- In2TaNbO8 in P2, +1.5% biaxial strain in the (010) plane: PBEsol lowest optical phonon at the zone centre (negative if imaginary) 108.3 cm⁻¹, mean electronic relative permittivity 5.198, long-wavelength refractive index (mean over directions) 2.280
- Mg2Cd2SeTe3 in Fmm2: r2SCAN lowest optical phonon at the zone centre (negative if imaginary) 45.91 cm⁻¹, mean lattice thermal conductivity at 300 K 5.117 W/(m K), mean lattice thermal conductivity at 300 K with a single isotope of each element 5.240 W/(m K)
- MoB3 in R-3m, +2.4% biaxial strain in the (0001) plane, other dimensions held: HSE06 lowest optical phonon at the zone centre (negative if imaginary) 246.8 cm⁻¹
- LuCoH6 in R-3m, +2.25% biaxial strain in the (0001) plane, other dimensions held: r2SCAN lowest optical phonon at the zone centre (negative if imaginary) 44.00 cm⁻¹, mean electronic relative permittivity 7.140, long-wavelength refractive index (mean over directions) 2.672, birefringence (extraordinary less ordinary index) 0.136